{"compound": "BaCaPCl", "space_group": "R3m", "method": "r²SCAN+rVV10 shifted to the HSE06 gap", "RI at 589 nm (polarization ⊥ c)": 2.73, "real part of the refractive index for E ∥ c at 589 nm": 2.55}
{"compound": "BaSe", "space_group": "R3m", "method": "r²SCAN with spin–orbit coupling", "spin splitting of the valence band [meV]": 0.00, "energy separation of the spin-split conduction bands [meV]": 0.00}
{"compound": "NbPSe", "space_group": "Immm", "system": "(011) facet, Se termination above P", "method": "DFT-r2SCAN", "azimuthally averaged tensile surface stress [N/m]": 3.2}
{"compound": "Tl₃MnHf₂Se₆", "space_group": "C2/m", "method": "r²SCAN+rVV10", "total DOS at the Fermi energy calculated with SOC [per eV per atom]": 0.34}
{"compound": "ordered Mg₀.₅Hg₀.₅SnS₃O₁₂", "space_group": "R3", "method": "r²SCANh", "volume per atom [Å^3/atom]": 13.7}
{"compound": "Li₈N₂Te", "space_group": "I4₁md", "system": "electron carriers", "method": "HSE06 with spin–orbit coupling", "Seebeck coefficient (1e+18 cm⁻³ doping, 300 K) [μV/K]": -591, "Seebeck coefficient (1e+19 cm⁻³ doping, 300 K) [μV/K]": -393, "Seebeck coefficient (1e+20 cm⁻³ doping, 300 K) [μV/K]": -202, "Seebeck coefficient (1e+21 cm⁻³ doping, 300 K) [μV/K]": -57}
{"compound": "Sn₃AuN", "space_group": "Pm-3m", "method": "optB86b-vdW", "computed bandgap [eV]": 0.00}
{"compound": "AgInGa", "space_group": "F-43m", "method": "DFT-r2SCAN", "modulus of rigidity [GPa]": 12.8, "Young modulus [GPa]": 35.8, "Poisson ratio (ν)": 0.40, "calculated density [g cm⁻³]": 7.40, "inverse volume compressibility [GPa]": 61.5, "universal anisotropy index (5G_V/GR + KV/KR − 6)": 0.71}
{"compound": "V₃O₅F", "space_group": "P-1", "method": "r²SCAN+U", "Bader partial charge averaged over V sites [e]": 2.16, "Bader partial charge averaged over O sites [e]": -1.14, "Bader partial charge averaged over F sites [e]": -0.76}
{"compound": "HfAgIn₂", "space_group": "P4/mmm", "method": "DFT-r2SCAN", "CIE L*": 80, "CIE 1976 a* coordinate": -4, "b*": 3, "chroma in the CIE L*a*b* colour space": 4}
{"compound": "PdPt₅B₃", "space_group": "C2/m", "method": "DFT-r2SCAN", "electronic density of states at the Fermi level N(EF) [per eV per atom]": 0.30}
{"compound": "Mg₂PtAg", "space_group": "Fm-3m", "method": "DFT (LDA)", "volume per atom [Å^3/atom]": 15.8}
{"compound": "wurtzite AlSb", "system": "Sn replacing Sb, optimal growth conditions for forming the defect", "method": "r²SCAN+rVV10 with HSE06 band edges", "midgap formation energy [eV]": 0.36}
{"compound": "Ge₂Si₅C", "space_group": "Cm", "system": "Sn replacing Si (site 4 of 5), substituted fraction x = 1/30", "method": "BEEF-vdW", "DOS within ~0.4 eV of EF [states/eV per atom]": 0.070}
{"compound": "Tb₃Ga₂", "space_group": "I4/mcm", "method": "DFT-r2SCAN", "E_above_hull [meV/atom]": 0.0, "calculated density [g cm⁻³]": 8.11}
{"compound": "Ag₃TaSSe₃", "space_group": "R3m", "method": "DD-PBE0", "computed lowest direct band-gap energy E_dir [eV]": 3.457}